DFT results

Within r²SCAN+rVV10, C16H12Cl3NO4 [P1] is found to have a d_NN(C–H) of 1.08 angstrom, a d_NN(C–O) of 1.21 angstrom, a d_NN(O–N) of 1.22 angstrom, a d_NN(C–C) of 1.38 angstrom and a d_NN(C–Cl) of 1.74 angstrom.
Within r²SCAN+rVV10, C₂₄H₁₆Cu₂FeI₄N₈ [P-1, No. 2] is found to have a d_NN(C–H) of 1.08 angstrom, a d_NN(C–N) of 1.17 angstrom, a d_NN(C–C) of 1.38 angstrom, a d_NN(Cu–C) of 1.88 angstrom, a d_NN(Fe–N) of 1.91 angstrom and a d_NN(C–I) of 2.10 angstrom.
Cs₂LiHSe [Amm2, No. 38] was studied in r²SCAN+rVV10, where its d_NN(Li–H) equals 1.82 angstrom, its d_NN(Li–Se) equals 2.50 angstrom and its d_NN(Cs–H) equals 2.94 angstrom.
Within r²SCAN+rVV10, CaAlCl5 [C2/c] is found to have a d_NN(Al–Cl) of 2.15 angstrom and a d_NN(Ca–Cl) of 2.61 angstrom.
LaPt2GaAl [I-4m2] was studied in r²SCAN, where its d_NN(Pt–Al) equals 2.54 angstrom, its d_NN(Pt–Ga) equals 2.54 angstrom and its d_NN(La–Pt) equals 3.29 angstrom.
Within r²SCAN, CeAuSn [P6₃mc, No. 186] is found to have a d_NN(Au–Sn) of 2.83 angstrom and a d_NN(Ce–Au) of 3.12 angstrom.
Within r²SCAN, BaSrZn₄ [Imm2, No. 44] is found to have a d_NN(Zn–Zn) of 2.72 angstrom, a d_NN(Sr–Zn) of 3.23 angstrom and a d_NN(Ba–Zn) of 3.29 angstrom.
InO [I4/mmm] was studied in r²SCAN, where its d_NN(In–O) equals 2.19 angstrom.
K₃Y₂PaTe₆ [C2/m, No. 12] was studied in r²SCAN+rVV10, where its d_NN(Y–Te) equals 3.10 angstrom, its d_NN(Pa–Te) equals 3.15 angstrom and its d_NN(K–Te) equals 3.45 angstrom.
Within r²SCAN+rVV10, C₁₁H₈FN₃O [Pc, No. 7] is found to have a d_NN(H–N) of 1.02 angstrom, a d_NN(C–H) of 1.08 angstrom, a d_NN(C–O) of 1.23 angstrom, a d_NN(C–N) of 1.33 angstrom and a d_NN(C–F) of 1.36 angstrom.
Within r²SCAN, Mg₂CuAu₉ [P4/mmm, No. 123] is found to have a d_NN(Au–Au) of 2.84 angstrom, a d_NN(Cu–Au) of 2.84 angstrom and a d_NN(Mg–Au) of 2.88 angstrom.
RbMgScO₃ [Cmcm, No. 63] was studied in r²SCAN, where its d_NN(Sc–O) equals 1.93 angstrom, its d_NN(Mg–O) equals 1.98 angstrom and its d_NN(Rb–O) equals 2.82 angstrom.
Within r²SCAN+U, La₂Ni₂O₅ [P4₂/m, No. 84] is found to have a d_NN(Ni–O) of 1.90 angstrom and a d_NN(La–O) of 2.35 angstrom.
Y₄CoPt₃ [Pmm2, No. 25] was studied in r²SCAN, where its d_NN(Co–Pt) equals 2.63 angstrom, its d_NN(Pt–Pt) equals 2.85 angstrom and its d_NN(Y–Pt) equals 2.90 angstrom.
AgTeS [P1, No. 1] was studied in r²SCAN+rVV10, where its d_NN(Te–S) equals 2.43 angstrom and its d_NN(Ag–S) equals 2.62 angstrom.
Nb₃VIr₄ [P2/m, No. 10] was studied in r²SCAN, where its d_NN(V–Ir) equals 2.69 angstrom and its d_NN(Nb–Ir) equals 2.74 angstrom.